r²SCAN+rVV10 gives P2S3 (space group Pmn21) (at 600 K) a κ-weighted median phonon group velocity for transport along the most conductive direction of 2.5 km/s and a median lifetime of phonons carrying heat along the best-conducting direction of 2.3 ps.

DFT (r2SCAN) gives lanthanum yttrium sulfide (LaYS3) (space group P21/m) (temp. 600 K) a v_median of heat carriers along the axis of smallest κ of 1.5 km/s and a median relaxation time of heat-carrying phonons along the lowest-κ direction of 4.2 ps.

r²SCAN+rVV10 gives ordered MoTe1.5Se0.5 (space group P-6m2) (temp. 600 K) a v_median of heat carriers along the axis of smallest κ of 1.3 km/s and a median relaxation time of heat-carrying phonons along the lowest-κ direction of 66 ps.

DFT (r2SCAN) gives sodium metaphosphate (NaPO3) (space group P-1) (temp. 300 K) a κ-weighted median phonon group velocity for transport along the most conductive direction of 2.1 km/s.

DFT (r2SCAN) predicts that PbSb2O6-type strontium metaantimonate (space group P-31m) (temp. 600 K) has a κ-weighted median phonon group velocity for transport along the most conductive direction of 2.3 km/s and a median lifetime of phonons carrying heat along the best-conducting direction of 6.0 ps.

r²SCAN+rVV10 predicts that W2CrTe2Se4 (space group Pc) (temp. 300 K) has a κ-weighted median phonon group velocity for transport along the most conductive direction of 2.1 km/s and a median lifetime of phonons carrying heat along the best-conducting direction of 40 ps.

r²SCAN+rVV10 predicts that scandium(III) chloride (ScCl3) (space group R-3) (temp. 300 K) has a v_median of heat carriers along the axis of smallest κ of 1.5 km/s and a median relaxation time of heat-carrying phonons along the lowest-κ direction of 9.3 ps.

r²SCAN+rVV10 gives NbCrSe4S (space group P21/m) (temp. 600 K) a v_median of heat carriers along the axis of smallest κ of 1.1 km/s and a median relaxation time of heat-carrying phonons along the lowest-κ direction of 25 ps.